formula; symmetry; theory; result
L12 Fe₃Pd; -; r²SCAN; "unit-cell volume (Z = 1) 52.12 Å³; volume per atom 13.03 Å³"
MgZn2Se3; P-4m2; PET-OMAD-S (machine-learned potential); "unit-cell volume 282.8 Å³; number of atoms in the cell 12"
Ca₂MgNi₃H₉; P3̄m1; SCAN; "unit-cell volume 121.1 Å³; number of formula units Z 1; volume per atom 8.075 Å³"
InSnSb; P6₃mc; TM; "unit-cell volume 169.1 Å³; number of atoms in the cell 6"
SiGe₃C₄; P4̄3m; DFT-LDA; "unit-cell volume 90.71 Å³; number of atoms in the cell 8"
DyV₂Ni₁₀; Immm; GGA-PBE; unit-cell volume (26 atoms) 319.5 Å³
SnNiPF; P4/mmm; CHGNet 0.3.0 (machine-learned potential); "unit-cell volume 67.88 Å³; number of formula units Z 1; volume per atom 16.97 Å³"
NbMo₂Al; Ama2; r²SCAN; "unit-cell volume 253.6 Å³; number of atoms in the cell 16"
SrPdPt₂O₆; Cmmm; r²SCAN; "unit-cell volume 246.2 Å³; number of atoms in the cell 20"
ScNbB₄; P6/mmm; DFT-LDA; "unit-cell volume (6 atoms) 54.64 Å³; volume per atom 9.106 Å³"
NaY₂NbO₆; P2₁/c; r²SCAN; "unit-cell volume 254.0 Å³; number of formula units Z 2"
Ca₄BiAs; I4mm; PBE+D3; "unit-cell volume 360.4 Å³; number of formula units Z 2"
K₂InF₅; P4/mmm; r2SCANh; unit-cell volume (Z = 1) 154.8 Å³
Ag2SnTe2S; Cc; r²SCAN; "unit-cell volume 727.4 Å³; number of atoms in the cell 24; volume per atom 30.31 Å³"
LaY₂Ga; P4/mmm; r²SCAN; "unit-cell volume 115.8 Å³; number of atoms in the cell 4"
Ga₃B₂P₅; R3m; r²SCAN; "unit-cell volume (hexagonal axes, Z = 3) 502.0 Å³; volume per atom 16.73 Å³"
SnBi2Se2Te2; R3m; rev-vdW-DF2; unit-cell volume (hexagonal axes, Z = 3) 654.0 Å³
Ti₂AlC MAX phase; -; r²SCAN; "unit-cell volume (Z = 2) 110.8 Å³; volume per atom 13.85 Å³"
EuMn₂P₂; P3̄m1; r²SCAN; "unit-cell volume 99.50 Å³; number of formula units Z 1"
B2 AlRu; -; GGA-PBE; "unit-cell volume 27.09 Å³; number of atoms in the cell 2; volume per atom 13.54 Å³"
Tl₃In₂Cl₂Br₃; Cm; r2SCAN+rVV10; unit-cell volume (Z = 2) 680.5 Å³
Ca₂ZnP₂; Cmc2₁; GGA-PBEsol; "unit-cell volume 425.8 Å³; number of atoms in the cell 20"
AuCu₅; Cmmm; PET-MAD-S 1.6 (machine-learned potential); unit-cell volume (12 atoms) 151.2 Å³
NbW₃; R3̄m; PET-OMAD-S (machine-learned potential); "unit-cell volume (hexagonal axes) 596.4 Å³; number of formula units Z 9"
V₂MoTi; Immm; PET-OMat-S (machine-learned potential); unit-cell volume (Z = 2) 118.1 Å³
KCa6O6(O2); P21/m; r²SCAN; "unit-cell volume 861.0 Å³; number of atoms in the cell 60; volume per atom 14.35 Å³"
lithium tetraiodoindate (LiInI₄); I4̄; DFT-LDA; "unit-cell volume 437.4 Å³; number of formula units Z 2; volume per atom 36.45 Å³"
Ca₂CuO₂F₂; I4/mmm; DFT-LDA; unit-cell volume (14 atoms) 170.4 Å³
Pb₇Si₂C₃; P3m1; GGA-PBEsol; unit-cell volume (12 atoms) 270.1 Å³
Al₅NAs₄; Imm2; r2SCAN+rVV10; unit-cell volume (20 atoms) 392.4 Å³
VB2; P63/mmc; HSE; "unit-cell volume 97.57 Å³; number of atoms in the cell 12"
ε1-copper germanide; Pmmn; r²SCAN; "unit-cell volume 98.96 Å³; number of atoms in the cell 8; volume per atom 12.37 Å³"